Calculated properties

r2SCAN+U+rVV10 run on TlCu(SO4)(OH) [P2_1/m, No. 11] finished: thallium electric field gradient (V_zz) = -15.7 ×10²¹ V/m², η of the EFG at Tl = 0.21, copper electric field gradient (V_zz) = -16.4 ×10²¹ V/m², η of the EFG at Cu = 0.68, magnitude of C_Q(Cu) = 87.3 MHz, highest zero-field quadrupole resonance frequency of the Cu nuclei = 46.9 MHz
r2SCAN+U run on Cs2RbVOF5 [I4mm, No. 107] finished: cesium electric field gradient (V_zz) = -0.97 ×10²¹ V/m², η of the EFG at Cs = 0.57, magnitude of C_Q(Cs) = 0.081 MHz, highest zero-field quadrupole resonance frequency of the Cs nuclei = 0.017 MHz, rubidium electric field gradient (V_zz) = -0.54 ×10²¹ V/m², η of the EFG at Rb = 0.00
r2SCAN run on lithium indium oxide (LiIn5O8) [F-43m, No. 216] finished: lithium electric field gradient (V_zz) = 0.00 ×10²¹ V/m²
r2SCAN+rVV10 run on Y2Bi [I4/mmm] finished: bismuth electric field gradient (V_zz) = 1.90 ×10²¹ V/m², η of the EFG at Bi = 0.00, magnitude of C_Q(Bi) = 19.4 MHz, highest zero-field quadrupole resonance frequency of the Bi nuclei = 3.23 MHz
r2SCAN+rVV10 run on potassium sodium gallium antimonide (K2NaGaSb2) [Ibam, No. 72] finished: potassium electric field gradient (V_zz) = -1.28 ×10²¹ V/m², η of the EFG at K = 0.31, magnitude of C_Q(K) = 1.87 MHz, highest zero-field quadrupole resonance frequency of the K nuclei = 0.949 MHz, sodium electric field gradient (V_zz) = 0.74 ×10²¹ V/m², η of the EFG at Na = 0.23
r2SCAN run on Nb-Mn-Pt compound NbMn2Pt9 [P4/mmm, No. 123] finished: niobium electric field gradient (V_zz) = -0.49 ×10²¹ V/m², η of the EFG at Nb = 0.00, magnitude of C_Q(Nb) = 3.81 MHz, highest zero-field quadrupole resonance frequency of the Nb nuclei = 0.636 MHz, manganese electric field gradient (V_zz) = 0.39 ×10²¹ V/m², η of the EFG at Mn = 0.00
r2SCAN+U run on FrMo(SO4)2 [P-3, No. 147] finished: sulfur electric field gradient (V_zz) = -3.05 ×10²¹ V/m², η of the EFG at S = 0.00, magnitude of C_Q(S) = 5.12 MHz, highest zero-field quadrupole resonance frequency of the S nuclei = 2.56 MHz
r2SCAN run on Ni-Ru-In compound NiRuIn2 [P4/mmm, No. 123] finished: nickel electric field gradient (V_zz) = 0.90 ×10²¹ V/m², η of the EFG at Ni = 0.00, magnitude of C_Q(Ni) = 3.54 MHz, highest zero-field quadrupole resonance frequency of the Ni nuclei = 1.77 MHz, ruthenium electric field gradient (V_zz) = 0.23 ×10²¹ V/m², η of the EFG at Ru = 0.00
r2SCAN run on lanthanum copper gallium silicide (LaCu2GaSi) [I4mm, No. 107] finished: silicon electric field gradient (V_zz) = 2.71 ×10²¹ V/m², η of the EFG at Si = 0.00
r2SCAN+rVV10 run on TlCuI2Br6 [P-1, No. 2] finished: iodine electric field gradient (V_zz) = 144 ×10²¹ V/m², η of the EFG at I = 0.34, magnitude of C_Q(I) = 2389 MHz, highest zero-field quadrupole resonance frequency of the I nuclei = 702 MHz
r2SCAN+rVV10 run on Ba6Bi2NF [Fm-3m, No. 225] finished: barium electric field gradient (V_zz) = -11.6 ×10²¹ V/m², η of the EFG at Ba = 0.00, magnitude of C_Q(Ba) = 66.1 MHz, highest zero-field quadrupole resonance frequency of the Ba nuclei = 33.0 MHz, bismuth electric field gradient (V_zz) = 0.00 ×10²¹ V/m², nitrogen electric field gradient (V_zz) = 0.00 ×10²¹ V/m²
r2SCAN+rVV10 run on C6H2Cl3OTl [C2/c, No. 15] finished: thallium electric field gradient (V_zz) = 10.4 ×10²¹ V/m², η of the EFG at Tl = 0.55, oxygen electric field gradient (V_zz) = 13.6 ×10²¹ V/m², η of the EFG at O = 0.67, magnitude of C_Q(O) = 8.43 MHz, highest zero-field quadrupole resonance frequency of the O nuclei = 2.36 MHz
r2SCAN run on V3SiC [Pnma, No. 62] finished: silicon electric field gradient (V_zz) = 2.06 ×10²¹ V/m², η of the EFG at Si = 0.90, carbon electric field gradient (V_zz) = -0.56 ×10²¹ V/m², η of the EFG at C = 0.29
r2SCAN+rVV10 run on magnesium mercury cadmium selenide (Mg2HgCdSe4) [I-42m, No. 121] finished: selenium electric field gradient (V_zz) = 10.6 ×10²¹ V/m², η of the EFG at Se = 0.82
r2SCAN run on KRaEuWO6 [F-43m, No. 216] finished: tungsten electric field gradient (V_zz) = -0.56 ×10²¹ V/m², η of the EFG at W = 0.00, oxygen electric field gradient (V_zz) = -1.38 ×10²¹ V/m², η of the EFG at O = 0.68, magnitude of C_Q(O) = 0.856 MHz, highest zero-field quadrupole resonance frequency of the O nuclei = 0.239 MHz
r2SCAN+rVV10 run on KHC5O4S2 [P2_1/c, No. 14] finished: potassium electric field gradient (V_zz) = 1.99 ×10²¹ V/m², η of the EFG at K = 0.06, magnitude of C_Q(K) = 2.89 MHz, highest zero-field quadrupole resonance frequency of the K nuclei = 1.45 MHz, hydrogen electric field gradient (V_zz) = 0.90 ×10²¹ V/m², η of the EFG at H = 0.47